{"compound": "CuNi₂Ti", "space_group": "Pmmn, #59", "method": "r2SCAN", "cell volume [Å³]": 94.32, "number of formula units Z": 2}
{"compound": "TiW₂", "space_group": "P6₃/mmc, #194", "method": "HSE06", "unit-cell volume [Å³]": 204.6, "number of formula units Z": 4}
{"compound": "Cd3ZnS2Se2", "space_group": "Pm", "method": "PET-OMat-S (machine-learned potential)", "conventional cell volume (8 atoms) [Å³]": 210.9}
{"compound": "Co₂Ga₂LaY", "space_group": "P3̄m1, #164", "method": "r2SCAN", "conventional cell volume (Z = 1) [Å³]": 121.9}
{"compound": "As₂LaPt₂Sr", "space_group": "P3̄m1, #164", "method": "PET-OMat-S (machine-learned potential)", "unit-cell volume [Å³]": 141.5, "number of formula units Z": 1, "volume per atom [Å³]": 23.59}
{"compound": "BiLuScTe", "space_group": "P1, #1", "method": "PBEsol", "volume of the unit cell (Z = 3) [Å³]": 318.3}
{"compound": "BSc₄", "space_group": "Cmcm, #63", "method": "r2SCAN", "volume of the unit cell [Å³]": 411.0, "number of formula units Z": 4}
{"compound": "NbF4", "space_group": "I4/mmm", "method": "vdW-DF2", "cell volume (Z = 2) [Å³]": 140.9}
{"compound": "In₂SbSe₅", "space_group": "P2/c, #13", "method": "r2SCAN+rVV10", "conventional cell volume [Å³]": 1734, "number of formula units Z": 8}
{"compound": "CaNi5", "space_group": "P6/mmm", "method": "r2SCAN", "unit cell volume [Å³]": 80.28, "number of formula units Z": 1}
{"compound": "Ga₂STe₂", "space_group": "I4₁md, #109", "method": "r2SCAN", "unit cell volume (20 atoms) [Å³]": 687.2}
{"compound": "NpO₆Sr₂Ti", "space_group": "C2/m, #12", "method": "r2SCAN", "conventional cell volume (Z = 2) [Å³]": 277.6}
{"compound": "Mg₂NiO₃", "space_group": "Immm, #71", "method": "HSE06", "volume of the unit cell [Å³]": 110.2, "number of formula units Z": 2}
{"compound": "RbPCl6", "space_group": "C2/c", "method": "r2SCAN+rVV10", "unit cell volume (Z = 4) [Å³]": 788.2}
{"compound": "Li₂Nb₂SSe₃", "space_group": "P3m1, #156", "method": "PBEsol", "cell volume [Å³]": 136.5, "number of formula units Z": 1, "volume per atom [Å³]": 17.06}
{"compound": "smithsonite (ZnCO3)", "space_group": "R-3c", "method": "PBEsol", "unit cell volume (hexagonal axes) [Å³]": 279.4, "number of formula units Z": 6, "volume per atom [Å³]": 9.313}